DFT results

crystal, symmetry, system, functional, result
cubic InTh3C, "Pm-3m, No. 221", "wavelength: 485, thickness: 10", GGA-PBEsol, least plasma energy over polarisations 4.32 eV; reflectance at 485 nm 61 %; plasmonic quality −ε1/ε2 at 485 nm 0.43; lightness L* 82; redness a* 2; yellowness b* -1
hexagonal AlTaSc2C2, "P63/mmc, No. 194", "wavelength: 633, thickness: 10", GGA-PBEsol, least plasma energy over polarisations 1.73 eV; ratio of the second-greatest to the greatest of the three principal plasma energies 1; reflectance at 633 nm 51 %; plasmonic quality −ε1/ε2 at 633 nm 0.00; lightness L* 74; redness a* 5
orthorhombic PdBr2F, "Immm, No. 71", -, r²SCAN, least plasma energy over polarisations 1.85 eV; share of sunlight that a flat surface absorbs 50 %; plasmonic quality −ε1/ε2 at 1550 nm 1.94; reflectance at 1550 nm 45 %; contrast of the reflectance between polarisations at 1550 nm 74 points
LuY3Te4, Pm-3m, -, r²SCAN, least plasma energy over polarisations 5.75 eV; share of sunlight that a flat surface absorbs 41 %; plasmonic quality −ε1/ε2 at 633 nm 0.90; reflectance at 633 nm 52 %; transmittance of daylight through a film 10 nm thick 76 %